compound, symmetry, theory, remark, result
MnFe4SiB2, I4/mcm, r2SCAN, -, volume per atom 9.9 Å3/atom
Ag2Ni2Mo3O12, "P212121, #19", r2SCAN+U, -, K_0 63 GPa
cesium perchlorate, "Pnma, #62", "a learned potential, harmonic, on a structure that the potential relaxed and DFT didn't", -, "frequency of the softest zone-centre optic mode with a machine-learning interatomic potential (negative when imaginary) 24 cm⁻¹; maximum phonon frequency at Γ from a machine-learned interatomic potential (no NAC) 1195 cm⁻¹; lowest phonon frequency at cell-doubling wavevectors from a machine-learning potential (negative if imaginary) 18 cm⁻¹; largest imaginary phonon frequency from a machine-learning potential (given as negative, 0 if none) 0 cm⁻¹; maximum phonon frequency (machine-learning potential) 1200 cm⁻¹; mean phonon frequency ⟨ω⟩ (MLIP) 439 cm⁻¹"
NbNi15Cu4, "P4/mmm, #123", r2SCAN, -, Nb local moment -0.06 μB
Sc11Si10, "I4/mmm, #139", r2SCAN, -, heat of formation -0.81 eV/atom
Zr3Pt4, "R-3, #148", r2SCAN, -, reflectance at 450 nm 45 %; reflectance at 550 nm 51 %; reflectance at 633 nm 54 %; reflectance at 650 nm 55 %
CaMgAu, "Pnma, #62", G0W0@r2SCAN, -, "G0W0 electron lifetime at 2 eV 5.7 fs; electron inelastic mean free path λ at 2 eV in the G0W0 approximation 1.7 nm; electron inelastic mean free path λ at 5 eV in the G0W0 approximation 0.303 nm; hot-hole lifetime at 2 eV (G0W0) 3.1 fs; hole λ_inel (2 eV, G₀W₀) 1.7 nm"
AgGaSn, Fmmm, PET-OMat-S (machine-learned potential), -, lowest Γ-point phonon frequency excluding acoustic modes (imaginary reported as negative) 24.72 cm⁻¹
GeSi7, "P-43m, #215", r2SCAN, -, electron effective mass m_n* (density of states) 0.35 mₑ; 300 K effective density of conduction-band states N_C 5.2e+18 per cm³; gap to the next-higher conduction band 0.29 eV; hole effective mass 0.31 mₑ; hole density-of-states effective mass 1.1 mₑ; effective density of states for holes at room temperature 3.1e+19 per cm³
AlB2-type YSi2(11-20)/spinel ZnAl2S4(111) junction, -, r2SCAN+rVV10, -, shortest interatomic distance across the interface 2.52 Å; interface dipole -0.25 eV
YZr4O9, "P1, #1", r2SCAN, -, nearest-neighbour Zr–O distance 2.04 Å; nearest-neighbour Y–O distance 2.23 Å
Na2HoErS4, "P2/m, #10", r2SCAN, 4f levels left out, "theoretical smallest direct band-gap energy E_g,dir 2.69 eV"
Ti2AuGa, "P4/mmm, #123", r2SCAN, -, n(Ti 3d) per atom summed over filled states 2.9; Ti 3d-band center vs. E_F (occupied states) -1.81 eV; n(Au 5d) per atom summed over filled states 9.6; Au 5d-band center vs. E_F (occupied states) -5.32 eV; n(Ga 4s) per atom summed over filled states 1.1; Ga 4s-band center vs. E_F (occupied states) -7.01 eV
V5B2As, "I4/mcm, #140", r2SCAN, -, mean imaginary part of the interband dielectric function from 800 to 2500 nm 45
Ca2ZnSb2, "Pnma, #62", r2SCAN+rVV10, -, effective mass of electrons along the crystallographic b axis 0.15 mₑ; effective electron mass in the a direction 0.86 mₑ; electron m* (∥ c) 1.1 mₑ
Rb2TlMn2Cl7, "I4/mmm, #139", r2SCAN+U+rVV10, -, mean net atomic charge of Rb from Bader analysis 0.87 e; mean net atomic charge of Tl from Bader analysis 0.80 e; mean net atomic charge of Mn from Bader analysis 1.46 e; mean net atomic charge of Cl from Bader analysis -0.78 e